Simulation summary

When CaNi2AlSi (space group I-4m2) is calculated with DFT-r2SCAN, the unit cell volume (Z = 2) is 157.1 Å³.
We ran DFT-r2SCAN on tetragonal Na₄CrO₅ (sodium chromium oxide) (space group I4, tetragonal) and found that its conventional cell volume (Z = 2) is 237.4 Å³.
When In2GeSiO7 (space group Cm) is calculated with DFT-PBEsol, the unit cell volume is 273.8 Å³ and the number of atoms in the cell is 22.
When zincblende GaSb (space group F4̄3m, cubic) is calculated with revPBE, the unit cell volume (Z = 4) is 251.2 Å³.